Simulation summary

- β-YF₃: BLYP unit cell volume (16 atoms) 214.7 Å³, volume per atom 13.42 Å³
- HfMoN₂ (space group P-3m1, no. 164): DFT-PBEsol unit cell volume (Z = 1) 42.69 Å³